Simulation summary

AM05 gives N2 Se1 Zr2 [P-3m1] a computed bandgap energy of 0.28 eV. DFT (PBEsol) predicts that Li1 Mo1 S2 [P-1] has a computed largest Eg near the Fermi energy of 1.018 eV and a computed occupied-unoccupied gap of 1.018 eV. r²SCAN+D3(BJ) predicts that a freestanding sheet of Mo1 S10 Ta2 W2 [Cm] (1-layer) has a surface electron affinity of 5.66 eV. r²SCAN+U+rVV10 shifted to the HSE06 gap predicts that Cl6 K1 Mo1 Sr1 [P-31c] has an ordinary refractive index at 589 nm of 1.78 and a c-axis refractive index at 589 nm of 1.75.